PBEsol gives TaNbC2 (R-3m) a volume of the unit cell (hexagonal axes) of 131.8 Å³ and a number of formula units Z of 3.
r2SCAN+U gives monoclinic MnSbF<sub>8</sub> (C2/c, #15) a volume of the unit cell (40 atoms) of 538.4 Å³.
OFR2 gives monoclinic RuAgCu<sub>2</sub> (P2/m, #10) a volume of the unit cell of 53.56 Å³ and a number of atoms in the cell of 4.
GFN1-xTB (tight binding) gives trigonal Ti<sub>8</sub>AlVC<sub>3</sub>N<sub>3</sub> (P3m1, #156) a volume of the unit cell of 171.3 Å³ and a number of formula units Z of 1.
MACE-MPA-0 (machine-learned potential) gives Si2CSn (I-42d) a volume of the unit cell of 272.9 Å³ and a number of atoms in the cell of 16.
r2SCAN predicts that cubic BaMg<sub>2</sub>La (Fm-3m, #225) has a volume of the unit cell (Z = 4) of 577.1 Å³.
PBEsol predicts that tetragonal Hf<sub>2</sub>SiGeO<sub>8</sub> (I-4m2, #119) has a volume of the unit cell of 266.4 Å³ and a number of atoms in the cell of 24.
SevenNet-l3i5 (machine-learned potential) predicts that rhombohedral NaRhCl<sub>6</sub> (R-3, #148) has a volume of the unit cell (hexagonal axes, 24 atoms) of 640.9 Å³ and a volume per atom of 26.70 Å³.
PBEsol gives D022 vanadium trialuminide a volume of the unit cell of 115.3 Å³, a number of atoms in the cell of 8 and a volume per atom of 14.42 Å³.
r2SCAN predicts that Mn12N5 (P-31m) has a volume of the unit cell (34 atoms) of 390.7 Å³.
r2SCAN gives monoclinic Ti<sub>6</sub>CN<sub>5</sub> (C2/m, #12) a volume of the unit cell (Z = 2) of 230.2 Å³ and a volume per atom of 9.590 Å³.
B1WC gives rhombohedral CdZn<sub>3</sub>STe<sub>3</sub> (R3m, #160) a volume of the unit cell (hexagonal axes) of 645.2 Å³ and a number of formula units Z of 3.
GFN1-xTB (tight binding) predicts that zincblende aluminum monophosphide has a volume of the unit cell (Z = 4) of 172.0 Å³ and a volume per atom of 21.50 Å³.
PBEsol gives trigonal CoCuSbAs (P3m1, #156) a volume of the unit cell of 63.99 Å³ and a number of atoms in the cell of 4.
r2SCAN gives hexagonal Ca<sub>3</sub>WInAs<sub>5</sub> (P6<sub>3</sub>mc, #186) a volume of the unit cell of 577.4 Å³ and a number of formula units Z of 2.
SCAN predicts that tetragonal Ag<sub>2</sub>Cu (I4/mmm, #139) has a volume of the unit cell (6 atoms) of 90.95 Å³ and a volume per atom of 15.16 Å³.
r2SCAN+U gives cubic CaCu<sub>3</sub>O<sub>4</sub> (Pm-3n, #223) a volume of the unit cell of 171.5 Å³ and a number of formula units Z of 2.
r2SCAN+SOC gives tetragonal Ti<sub>2</sub>VW<sub>3</sub> (P4/mmm, #123) a volume of the unit cell of 92.27 Å³, a number of atoms in the cell of 6 and a volume per atom of 15.38 Å³.
PBEsol gives trigonal Li<sub>2</sub>DyRhPt<sub>2</sub> (P-3m1, #164) a volume of the unit cell (Z = 1) of 90.66 Å³.
PBE+D3(BJ) gives trigonal Sn<sub>4</sub>ZrSe<sub>10</sub> (P-3m1, #164) a volume of the unit cell (15 atoms) of 380.7 Å³ and a volume per atom of 25.38 Å³.
BEEF-vdW gives tetragonal Sr<sub>2</sub>CaBN<sub>3</sub> (P4/mmm, #123) a volume of the unit cell of 119.7 Å³ and a number of atoms in the cell of 7.
r2SCAN predicts that monoclinic In<sub>5</sub>Al<sub>2</sub>GaS<sub>8</sub> (C2, #5) has a volume of the unit cell (32 atoms) of 756.0 Å³.
r2SCAN gives monoclinic CoRhSe<sub>4</sub> (P2/m, #10) a volume of the unit cell of 110.9 Å³ and a number of formula units Z of 1.
PBEsol gives orthorhombic Y<sub>2</sub>Cu<sub>2</sub>O<sub>2</sub>SeS (Imma, #74) a volume of the unit cell (32 atoms) of 488.0 Å³ and a volume per atom of 15.25 Å³.